Compound  Symmetry  Functional  Result  experiment
Cs2AgVSe4  Fddd  r²SCAN+rVV10  formation energy relative to the convex hull 0.0 meV per atom; energy of cohesion 3.61 eV per atom; theoretical density 4.64 g/cm3  -
Ce(HSeO3)(SeO3)  Pca21  r²SCAN+rVV10  formation energy relative to the convex hull 30 meV per atom; energy of cohesion 4.63 eV per atom; theoretical density 4.73 g/cm3  -
BiCuS3  Pnma  r2SCAN  formation energy relative to the convex hull 108 meV per atom; energy of cohesion 3.23 eV per atom; theoretical density 5.40 g/cm3; ΔEf with SOC -0.169 eV per atom  -
CaMn2SnO6  R3  r²SCAN+U  formation energy relative to the convex hull 58 meV per atom; theoretical density 5.21 g/cm3; ΔEf with SOC -2.259 eV per atom  -
C11H9ClN4O4  P-1  r²SCAN+rVV10  formation energy relative to the convex hull 339 meV per atom; energy of cohesion 4.97 eV per atom; theoretical density 1.69 g/cm3  -
LiRuCl6  C2/m  r²SCAN+rVV10  formation energy relative to the convex hull 25 meV per atom; energy of cohesion 3.06 eV per atom; theoretical density 2.96 g/cm3  -
KAg2PuCl6  R-3  r²SCAN+U  formation energy relative to the convex hull 45 meV per atom; theoretical density 4.04 g/cm3  -
LaMnInSe3  Cmcm  r²SCAN+rVV10  formation energy relative to the convex hull 118 meV per atom; energy of cohesion 4.36 eV per atom; theoretical density 5.23 g/cm3  -
C18H10BF2N3  P-1  r²SCAN+rVV10  formation energy relative to the convex hull 219 meV per atom; energy of cohesion 5.65 eV per atom; theoretical density 1.62 g/cm3  -
RbTa(PO4)2  P-3  r2SCAN  formation energy relative to the convex hull 0.0 meV per atom; energy of cohesion 5.86 eV per atom; theoretical density 4.01 g/cm3; ΔEf with SOC -2.674 eV per atom  -
BaN  C2/m  r²SCAN+rVV10  formation energy relative to the convex hull 22 meV per atom; energy of cohesion 4.20 eV per atom; theoretical density 5.24 g/cm3  -
K2Ni(C4O2S2)2·2H2O  P21/c  r²SCAN+rVV10  formation energy relative to the convex hull 288 meV per atom; energy of cohesion 4.90 eV per atom; theoretical density 2.13 g/cm3  -
ZnS  P3m1  r2SCAN  formation energy relative to the convex hull 0.0 meV per atom; energy of cohesion 3.19 eV per atom; theoretical density 4.13 g/cm3  ZnS (phase not stated): density = 4.1 g/cm³; ZnS (β, F-43m): cohesive energy = 3.17 eV per atom (298 K)
TlBaSCl  R3m  r²SCAN+rVV10  formation energy relative to the convex hull 80 meV per atom; energy of cohesion 4.07 eV per atom; theoretical density 5.10 g/cm3; ΔEf with SOC -1.790 eV per atom  -
Rb2Ag2PuSe4  C2/m  r²SCAN+rVV10  formation energy relative to the convex hull 0.0 meV per atom; energy of cohesion 3.67 eV per atom; theoretical density 6.30 g/cm3; ΔEf with SOC -1.171 eV per atom  -
BaHf15O31  P1  r2SCAN  formation energy relative to the convex hull 84 meV per atom; energy of cohesion 7.65 eV per atom; theoretical density 10.1 g/cm3; ΔEf with SOC -3.697 eV per atom  -
C5H5NICl  P-1  r²SCAN+rVV10  formation energy relative to the convex hull 245 meV per atom; energy of cohesion 4.55 eV per atom; theoretical density 2.24 g/cm3; ΔEf with SOC -0.104 eV per atom  -
KCaSbS4  P21/m  r²SCAN+rVV10  formation energy relative to the convex hull 55 meV per atom; energy of cohesion 3.76 eV per atom; theoretical density 2.86 g/cm3; ΔEf with SOC -1.149 eV per atom  -
AgScTe2  P2/m  r²SCAN+rVV10  formation energy relative to the convex hull 43 meV per atom; energy of cohesion 3.99 eV per atom; theoretical density 5.93 g/cm3; ΔEf with SOC -0.879 eV per atom  -
K2CaCeO4  P2/m  r2SCAN  formation energy relative to the convex hull 2 meV per atom; energy of cohesion 5.17 eV per atom; theoretical density 4.04 g/cm3  -
K3Y3TiSe8  R-3m  r²SCAN+rVV10  formation energy relative to the convex hull 49 meV per atom; energy of cohesion 4.68 eV per atom; theoretical density 4.04 g/cm3  -
KPbInF6  Imma  r2SCAN  formation energy relative to the convex hull 77 meV per atom; energy of cohesion 4.00 eV per atom; theoretical density 4.88 g/cm3; ΔEf with SOC -2.699 eV per atom  -
LiGaSe2  Pna21  r2SCAN  formation energy relative to the convex hull 0.0 meV per atom; energy of cohesion 3.42 eV per atom; theoretical density 4.15 g/cm3  density = 4.24 g/cm³ (single crystal, calculated from X-ray cell)
C4H7N9  P21/c  r²SCAN+rVV10  formation energy relative to the convex hull 287 meV per atom; energy of cohesion 4.44 eV per atom; theoretical density 1.63 g/cm3  -